monoclinic BaSn(PO4)2 (space group No. 12) by PBE -> density 4.18 g/cm³, energy above competing phases -34 meV/atom, cohesive energy 5.43 eV/atom; vs lab value: density = 4.369 g/cm³ (single crystal, 298 K, X-ray density, single-crystal X-ray diffraction)
tetragonal Zr2Si (zirconium silicide) (space group No. 140) by PBEsol -> density 6.182 g/cm³, mean distance to the nearest neighbour 2.744 Å, lattice constant a 6.555 Å, lattice constant c 5.265 Å, mean distance from the Zr site to its 15 nearest neighbours 3.184 Å; vs lab value: density = 5.8 g/cm³, a = 6.568 Å (CuAl2 type)
orthorhombic Rb2LiNbS4 (rubidium lithium niobium sulfide) (space group No. 70) by r2SCAN+rVV10 -> density 2.88 g/cm³, energy above competing phases 9 meV/atom, cohesive energy 4.23 eV/atom
Ni3O4 (space group C2/m) by r2SCAN+U -> density 5.83 g/cm³, states at Fermi level 0.09 per eV per atom
Cs2I (space group Pnma) by PBE -> density 2.66 g/cm³, energy above competing phases 60 meV/atom, cohesive energy 1.90 eV/atom, states at Fermi level 0.54 per eV per atom
cubic Lu-Mg-Tl compound LuMgTl (space group No. 216) by r²SCAN -> density 8.17 g/cm³, cohesive energy 2.92 eV/atom
tetragonal PrMo2Si2C (space group No. 123) by r²SCAN -> density 6.86 g/cm³, states at Fermi level 0.461 per eV per atom
cubic SrEu3O4 (strontium europium oxide) (space group No. 221) by r²SCAN -> density 7.70 g/cm³, energy above competing phases 16 meV/atom, cohesive energy 5.46 eV/atom, states at Fermi level 0.30 per eV per atom
YPt2Al (space group Fm-3m) by PBE -> density 11.52 g/cm³, cohesive energy 5.66 eV/atom, states at Fermi level 0.47 per eV per atom
Sr4Cu3IrO12 (space group Im-3m) by r²SCAN -> density 6.60 g/cm³, energy above competing phases 117 meV/atom, cohesive energy 4.65 eV/atom, states at Fermi level 0.54 per eV per atom
rhombohedral Cd-Tl compound Cd4Tl3 (space group No. 166) by r²SCAN -> density 9.61 g/cm³, cohesive energy 1.47 eV/atom, states at Fermi level 0.423 per eV per atom
monoclinic Sr2TaMoO6 (strontium tantalum molybdenum oxide) (space group No. 14) by r²SCAN -> density 6.99 g/cm³, energy above competing phases 8 meV/atom, cohesive energy 6.40 eV/atom
L10 MnNi by PBE -> density 8.07 g/cm³, energy above competing phases -45 meV/atom, cohesive energy 4.48 eV/atom, states at Fermi level 0.21 per eV per atom
NbRuGe2 (space group I-4m2) by PBEsol -> density 9.275 g/cm³, mean distance to the nearest neighbour 2.620 Å, lattice constant a 3.705 Å, lattice constant c 8.850 Å, mean distance from the Ge site to its 12 nearest neighbours 2.797 Å
tetragonal BiSb (bismuth antimonide) (space group No. 107) by vdW-DF-cx -> density 8.89 g/cm³, states at Fermi level 0.50 per eV per atom; vs lab value: BiSb (R-3m): density = 8.392 g/cm³ (284.15 K, specific gravity of Bi-Sb alloy)
orthorhombic SrOsH8 (strontium osmium hydride) (space group No. 68) by PBE -> density 4.97 g/cm³, energy above competing phases -25 meV/atom, cohesive energy 3.10 eV/atom